Calculations on orthorhombic Pd-Ni-Sn compound PdNiSn2 [Pmn2_1] with MACE-MPA-0 (machine-learned potential) yield a unit-cell volume (8 atoms) of 148.9 Å³.

With HSE, we obtain for AlPTe2Se2 [P1] a unit-cell volume of 185.1 Å³ and a number of atoms in the cell of 6.

With GGA-PBEsol, we obtain for tetragonal strontium silver gallium germanide (SrAg2GaGe) [I4mm] a unit-cell volume of 209.4 Å³, a number of formula units Z of 2 and a volume per atom of 20.94 Å³.

Calculations on cubic Cu-Zn-Sn compound Cu4ZnSn [F-43m] with r²SCAN yield a unit-cell volume (Z = 4) of 330.1 Å³.